Computed values

Crystal; Space group; Theory; Remark; Result
WTe3O9; P31c, no. 159; r2SCAN+rVV10; -; magnetic moment 0.00 μB per formula unit
Pt2Ni; P-3m1; DFT-PBEsol; other calculations of this phase find no net moment; net moment 1.35 μB per formula unit